First-principles data

At the r2SCAN+D3(BJ) level, Bi₃SbS₃Te₃ (Pm, No. 6) shows a volume of the unit cell (10 atoms) of 300.5 Å³. According to SevenNet-0 (machine-learned potential), ZnMgNa₂F₆ (R3, No. 146) has a volume of the unit cell (hexagonal axes, 60 atoms) of 752.2 Å³. According to DFT (PBEsol), TiSiN₂O (Cc, No. 9) has a volume of the unit cell of 282.3 Å³, a number of formula units Z of 4 and a volume per atom of 14.12 Å³. At the DFT (PBEsol) level, SbGaAlP₃ (Imm2, No. 44) shows a volume of the unit cell (12 atoms) of 277.2 Å³. At the HSEsol level, AuPdTi (I4mm, No. 107) shows a volume of the unit cell of 92.62 Å³, a number of formula units Z of 2 and a volume per atom of 15.44 Å³. At the r2SCAN meta-GGA level, BaZn2Sb2 (P-3m1) shows a volume of the unit cell (Z = 1) of 145.7 Å³. According to r2SCAN+rVV10, Tb₅O₄I₃Cl₄ (R3̄, No. 148) has a volume of the unit cell (hexagonal axes) of 2521 Å³ and a number of formula units Z of 6. At the rev-vdW-DF2 level, Ca₂CN₂F₂ (P3̄m1, No. 164) shows a volume of the unit cell of 98.91 Å³, a number of atoms in the cell of 7 and a volume per atom of 14.13 Å³. According to DFT-LDA, AlScN₂ (P4/mmm, No. 123) has a volume of the unit cell (4 atoms) of 38.76 Å³. At the DFT (PBE) level, gamma′-AlNi₃ shows a volume of the unit cell (4 atoms) of 45.36 Å³. According to r2SCAN meta-GGA, TiZr₄N₅ (I4/m, No. 87) has a volume of the unit cell of 232.0 Å³, a number of atoms in the cell of 20 and a volume per atom of 11.60 Å³. According to SevenNet-0 (machine-learned potential), Co₃Rh₂ (I4/mmm, No. 139) has a volume of the unit cell (10 atoms) of 121.9 Å³ and a volume per atom of 12.19 Å³. According to r2SCAN+rVV10, AuRbSe (Cmcm, No. 63) has a volume of the unit cell (12 atoms) of 375.6 Å³. At the HSE06 hybrid DFT level, AlTi₂C MAX phase shows a volume of the unit cell of 109.7 Å³ and a number of formula units Z of 2. According to DFT-LDA, Zn₂Pb₂MgSe₅ (I4̄m2, No. 119) has a volume of the unit cell of 553.9 Å³ and a number of formula units Z of 2. At the r2SCAN meta-GGA level, SrBe2PAs (I4mm) shows a volume of the unit cell of 177.1 Å³ and a number of atoms in the cell of 10. At the PET-OMAD-S (machine-learned potential) level, CsW2O6 (Fd-3m) shows a volume of the unit cell (72 atoms) of 1108 Å³. According to PET-OMAD-S (machine-learned potential), cubic perovskite SnPbO₃ has a volume of the unit cell (Z = 1) of 67.61 Å³. According to r2SCAN meta-GGA, IrLaO₄ (P2₁/c, No. 14) has a volume of the unit cell of 318.5 Å³ and a number of formula units Z of 4. At the r2SCAN+rVV10 level, In₄AgSr (Cmcm, No. 63) shows a volume of the unit cell (24 atoms) of 608.6 Å³. At the MACE-MPA-0 (machine-learned potential) level, VHfO₄ (Pc, No. 7) shows a volume of the unit cell of 131.9 Å³ and a number of atoms in the cell of 12. At the DFT (PBEsol) level, Pb5CdSe3Te3 (P3m1) shows a volume of the unit cell of 356.6 Å³ and a number of atoms in the cell of 12. According to r2SCAN meta-GGA, MgKP (P4/nmm, No. 129) has a volume of the unit cell (6 atoms) of 149.6 Å³. At the SCAN level, D03 Mg₃La shows a volume of the unit cell (Z = 4) of 417.7 Å³. According to DFT (PBEsol), SnRh₂Ba (R3̄m, No. 166) has a volume of the unit cell (hexagonal axes, Z = 3) of 294.9 Å³. According to r2SCAN meta-GGA, Ni₃Ta (P6₃/mmc, No. 194) has a volume of the unit cell (8 atoms) of 95.84 Å³. At the r2SCAN meta-GGA level, Y6ZnGe2S14 (P3) shows a volume of the unit cell of 486.7 Å³ and a number of formula units Z of 1. At the r2SCAN meta-GGA level, ReThRbN₄ (P2₁/m, No. 11) shows a volume of the unit cell of 285.0 Å³ and a number of formula units Z of 2. At the r2SCAN+rVV10 level, Cs2SrBr3Cl (Immm) shows a volume of the unit cell (Z = 2) of 591.4 Å³. At the DFT (PBEsol) level, WNbSi (Pnma, No. 62) shows a volume of the unit cell (Z = 4) of 183.7 Å³. According to DFT (PBEsol), K₂S₃ (Cmc2₁, No. 36) has a volume of the unit cell (20 atoms) of 521.8 Å³ and a volume per atom of 26.09 Å³. According to EAM (force field), TiTaW6 (Amm2) has a volume of the unit cell (16 atoms) of 260.6 Å³.